First-principles data

* LaAuAl (space group P-6m2): r2SCAN meta-GGA volume-normalized absorption cross section of a small nanosphere in water (400–700 nm) 22 μm²/μm³, volume-normalized absorption cross section of a small nanosphere in water (700–1350 nm) 6.1 μm²/μm³